Calculations on Zr₄Mn [I4/m, tetragonal] with r²SCAN yield a convex hull distance ΔE_hull of 118 meV per atom, a cohesive energy of 5.13 eV atom⁻¹, an electronic density of states at the Fermi level N(EF) of 1.18 per eV per atom, a bare electronic specific heat coefficient γ of 13.90 mJ/(mol K²) and a ρ_calc of 6.60 g/cm3. Calculations on SrMg₄In₁₅ [P4/mmm, tetragonal] with r²SCAN yield a convex hull distance ΔE_hull of 40 meV per atom, a cohesive energy of 2.36 eV atom⁻¹, an electronic density of states at the Fermi level N(EF) of 0.39 per eV per atom, a bare electronic specific heat coefficient γ of 18.6 mJ/(mol K²) and a ρ_calc of 6.33 g/cm3. Calculations on Ag6IrBr12 [R-3] with r2SCAN+rVV10 yield a convex hull distance ΔE_hull of 23 meV per atom, a cohesive energy of 2.69 eV atom⁻¹, an electronic density of states at the Fermi level N(EF) of 0.46 per eV per atom, a bare electronic specific heat coefficient γ of 20.7 mJ/(mol K²), a ρ_calc of 5.98 g/cm3 and a DFT+SOC formation energy of -0.351 eV atom⁻¹. Calculations on CeCo₂Si₂ [I4/mmm, tetragonal] with r²SCAN yield a convex hull distance ΔE_hull of 0.0 meV per atom, a cohesive energy of 5.25 eV atom⁻¹, an electronic density of states at the Fermi level N(EF) of 0.87 per eV per atom, a bare electronic specific heat coefficient γ of 10.20 mJ/(mol K²) and a ρ_calc of 6.84 g/cm3. Experimentally, CeCo2Si2 (I4/mmm) has a Sommerfeld coefficient of 10 mJ/(mol K²). With r²SCAN, we obtain for Rh₂Pt₄Cu₃ [C2/m, monoclinic] a convex hull distance ΔE_hull of 84 meV per atom, a cohesive energy of 5.08 eV atom⁻¹, an electronic density of states at the Fermi level N(EF) of 1.08 per eV per atom, a bare electronic specific heat coefficient γ of 23.04 mJ/(mol K²), a ρ_calc of 15.7 g/cm3 and a DFT+SOC formation energy of -0.049 eV atom⁻¹. With r2SCAN+U, we obtain for FrEu2Cr2F11 [I4/mmm] a convex hull distance ΔE_hull of 63 meV per atom, an electronic density of states at the Fermi level N(EF) of 0.72 per eV per atom, a bare electronic specific heat coefficient γ of 27.2 mJ/(mol K²), a ρ_calc of 5.46 g/cm3 and a DFT+SOC formation energy of -3.463 eV atom⁻¹. With r²SCAN, we obtain for Zr₂RhAs [P2₁/m, monoclinic] a convex hull distance ΔE_hull of 65 meV per atom, a cohesive energy of 5.96 eV atom⁻¹, an electronic density of states at the Fermi level N(EF) of 0.71 per eV per atom, a bare electronic specific heat coefficient γ of 6.68 mJ/(mol K²) and a ρ_calc of 7.93 g/cm3. Calculations on Mg3PdAl3Sn2 [P-62m] with r²SCAN yield a convex hull distance ΔE_hull of 65 meV per atom, a cohesive energy of 3.24 eV atom⁻¹, an electronic density of states at the Fermi level N(EF) of 0.18 per eV per atom, a bare electronic specific heat coefficient γ of 3.69 mJ/(mol K²), a ρ_calc of 4.60 g/cm3 and a DFT+SOC formation energy of -0.290 eV atom⁻¹.